First-principles data

crystal	space group	case	method	log₁₀ of the oxygen self-diffusion coefficient (or its upper limit) from molecular dynamics with a DFT-corrected interatomic potential at 1200 K with 2% of O sites vacant [cm²/s]	base-10 logarithm of the partial ionic conductivity of oxygen at 1200 K with 2% of O sites unoccupied (value or upper bound) [log₁₀ of S/cm]	activation energy of oxygen self-diffusion with 2% vacancies on the oxygen sublattice from molecular dynamics with a DFT-corrected interatomic potential [eV]
Ba2SnO4	P4/mmm	element: O, temperature: 1200, vacancies: 2	PET-MAD corrected by r²SCAN, by classical dynamics	-7.57	-2.24	0.76